DFT results

Fm-3m Au(111) on Fm-3m SrS(100) by r²SCAN+rVV10 -> shortest film–substrate distance 2.69 Å, interface dipole 2.00 eV
P-6m2 NbN(10-10) on Fd-3m ZnCr2O4(100) by r²SCAN+rVV10 -> shortest film–substrate distance 1.88 Å, interface dipole 0.375 eV
P4/nmm ZrSiSe(001) on Fm-3m SrO(100) by r²SCAN+rVV10 -> shortest film–substrate distance 3.25 Å, interface dipole 0.966 eV
orthorhombic ZrGe2(010)/α-SrTa2O6(001) junction by r²SCAN+rVV10 -> shortest film–substrate distance 2.11 Å, interface dipole 0.55 eV
Pm-3m SrTiO3(100) on Fd-3m Ge(100) by r²SCAN+rVV10 -> shortest cross-interface distance d_min 1.99 Å, interface dipole -0.67 eV
tetragonal Y2BiO2(103)/rhombohedral RbLaO2(10-14) junction, coincidence cell 2 by r²SCAN+rVV10 -> shortest film–substrate distance 2.17 Å, interface dipole 2.25 eV
cubic NiAl(110)/β-PbF2(110) junction by r²SCAN+rVV10 -> shortest film–substrate distance 1.85 Å, interface dipole 1.65 eV
P41212 SiO2(100) on R-3 Ba2BiSbO6(11-20) by r²SCAN+rVV10 -> shortest film–substrate distance 1.61 Å
Pnma Sr2Si(100) on I-42d SiO2(001) by r²SCAN+rVV10 -> shortest film–substrate distance 2.25 Å
γ′-Cu3Al(001)/tetragonal SrHCl(001) junction by r²SCAN+rVV10 -> shortest film–substrate distance 2.48 Å, interface dipole 0.917 eV
tetragonal FePt(100)/tetragonal Bi2O2Se(101) junction by r²SCAN+rVV10 -> shortest film–substrate distance 1.94 Å
cubic YB12(110)/pyrochlore Ca2Ta2O7(110) junction by r²SCAN+rVV10 -> shortest film–substrate distance 1.48 Å, interface dipole -0.185 eV